TaW3Mo16N10 (space group Imm2) by r2SCAN meta-GGA -> volume of the conventional unit cell (60 atoms) 724.8 Å³
Hf₆CNO (space group P312, No. 149) by r2SCAN meta-GGA -> volume of the conventional unit cell 139.9 Å³, number of atoms in the cell 9, volume per atom 15.54 Å³
In₄LiI₅ (space group R3̄m, No. 166) by r2SCAN meta-GGA -> volume of the conventional unit cell (hexagonal axes, 30 atoms) 1179 Å³, volume per atom 39.31 Å³
Sr₃Ga₂As₄ (space group C2/m, No. 12) by HSE06 hybrid DFT -> volume of the conventional unit cell 505.9 Å³, number of atoms in the cell 18
Ac₂MgMnS₅ (space group Cmc2₁, No. 36) by r2SCAN meta-GGA -> volume of the conventional unit cell 837.0 Å³, number of formula units Z 4
TaSbS₂ (space group P6̄m2, No. 187) by r²SCAN+SOC -> volume of the conventional unit cell 83.58 Å³, number of formula units Z 1
Y2V3O9 (space group P21) by r²SCAN+U -> volume of the conventional unit cell 637.8 Å³, number of atoms in the cell 56
MnVNP (space group Cc, No. 9) by MACE-MPA-0 (machine-learned potential) -> volume of the conventional unit cell (Z = 8) 363.4 Å³
HfTi₂SnS₈ (space group P3m1, No. 156) by HSE06+D3 -> volume of the conventional unit cell 258.6 Å³, number of atoms in the cell 12, volume per atom 21.55 Å³
SrAgBi (space group P6₃/mmc, No. 194) by r²SCAN+rVV10 -> volume of the conventional unit cell (6 atoms) 177.2 Å³
Sc₂Zr₂N₃ (space group C2/m, No. 12) by r2SCAN meta-GGA -> volume of the conventional unit cell (14 atoms) 189.6 Å³
Cu₆Pb (space group R3̄m, No. 166) by SG4 -> volume of the conventional unit cell (hexagonal axes, 21 atoms) 284.9 Å³
KOH·H₂O (space group P2₁, No. 4) by HSE06+D3 -> volume of the conventional unit cell 121.9 Å³, number of atoms in the cell 12
Hf2Si3C5 (space group I-4m2) by HSE06 hybrid DFT -> volume of the conventional unit cell 248.3 Å³, number of formula units Z 2
TiNb (space group Pm3̄m, No. 221) by r2SCAN meta-GGA -> volume of the conventional unit cell (2 atoms) 34.67 Å³
Si₅C (space group P6̄m2, No. 187) by DFT (PBEsol) -> volume of the conventional unit cell (12 atoms) 197.9 Å³
CePtPO (space group P4/nmm, No. 129) by SevenNet-0 (machine-learned potential) -> volume of the conventional unit cell (Z = 2) 134.0 Å³
ScAl₂InO₆ (space group R3, No. 146) by MACE-MPA-0 (machine-learned potential) -> volume of the conventional unit cell (hexagonal axes, Z = 3) 309.0 Å³
CsSc4Zr3N8 (space group R-3m) by r2SCAN meta-GGA -> volume of the conventional unit cell (hexagonal axes, Z = 3) 624.5 Å³, volume per atom 13.01 Å³
TlGeF₇ (space group P2/m, No. 10) by r²SCAN+rVV10 -> volume of the conventional unit cell (9 atoms) 117.5 Å³
Sr₃La₃P₃TeSe₂ (space group Cm, No. 8) by r2SCAN meta-GGA -> volume of the conventional unit cell 733.4 Å³, number of formula units Z 2
Cu3Ti2O6 (space group C2/m) by r²SCAN+U -> volume of the conventional unit cell (22 atoms) 276.5 Å³
tetragonal beta-Bi₂O₃ by r2SCAN meta-GGA -> volume of the conventional unit cell (20 atoms) 347.6 Å³
rock-salt ZrN (space group Fm-3m) by RPBE -> volume of the conventional unit cell 98.61 Å³, number of atoms in the cell 8
YPtSn (space group P-62m) by r2SCAN meta-GGA -> volume of the conventional unit cell (9 atoms) 194.3 Å³
InGaAl2O6 (space group R3) by SevenNet-0 (machine-learned potential) -> volume of the conventional unit cell (hexagonal axes) 303.2 Å³, number of formula units Z 3
TiIrCu4 (space group F-43m) by PET-MAD-S 1.6 (machine-learned potential) -> volume of the conventional unit cell 299.1 Å³, number of atoms in the cell 24
MnCoFe6Pt2Ni6 (space group Cm) by r2SCAN meta-GGA -> volume of the conventional unit cell 385.6 Å³, number of atoms in the cell 32, volume per atom 12.05 Å³
Li₂GeSe₂Te (space group Imm2, No. 44) by AM05 -> volume of the conventional unit cell (Z = 2) 310.0 Å³
Ag₂MgGeTe₄ (space group I4̄2m, No. 121) by r²SCAN+rVV10 -> volume of the conventional unit cell 503.4 Å³, number of atoms in the cell 16
thiospinel CuTi₂S₄ (space group Fd3̄m, No. 227) by r2SCAN meta-GGA -> volume of the conventional unit cell 996.2 Å³, number of formula units Z 8
Al₂InGaN₄ (space group I4̄, No. 82) by MACE-MPA-0 (machine-learned potential) -> volume of the conventional unit cell (16 atoms) 192.7 Å³, volume per atom 12.04 Å³